Computed values

Task: estimate the r2SCAN+rVV10 shifted to the HSE06 gap result for Cs3ScAs2 in Ibam, No. 72.
Answer: long-wavelength refractive index 2.46, high-frequency dielectric constant 6.03, refractive index at a wavelength of 589 nm 3.04, Δn (long-wavelength limit) 0.141, birefringence at a wavelength of 589 nm 0.292 and lowest photon energy with direct absorption coefficient α_dir ≥ 1 μm⁻¹ 1.70 eV

Task: estimate the r2SCAN+U shifted to the HSE06 gap result for Pb3Mn3(TeO6)(PO4)2 in P321, No. 150.
Answer: long-wavelength refractive index 1.89, high-frequency dielectric constant 3.57, refractive index at a wavelength of 589 nm 1.93, Δn (long-wavelength limit) 0.004, birefringence at a wavelength of 589 nm 0.005 and Abbe's number 32